First-principles data

| compound | space group | system | functional | strain energy [meV per atom] | mean in-plane stress σ_∥ (positive = tensile) [GPa] |
|---|---|---|---|---|---|
| AlBAs₂ | R3m, #160 | (0001) biaxial strain, ε = -2.25% | DFT (PBE) | 11.39 | -4.464 |
| Cu3Au-type PdCu₃ | - | (001) biaxial strain, ε = -0.8% | CHGNet 0.3.0 (machine-learned potential) | 0.418 | -0.672 |